| Compound | Space group | Functional | Orbital magnetic moment of cobalt with spins along c [μ_B] | Orbital magnetic moment of nitrogen with spins along c [μ_B] | mL(Co) with spins along the a direction [μ_B] |
|---|---|---|---|---|---|
| Fe2CoNiN | P4/mmm | r2SCAN + spin-orbit coupling | 0.092 | 0.003 | 0.084 |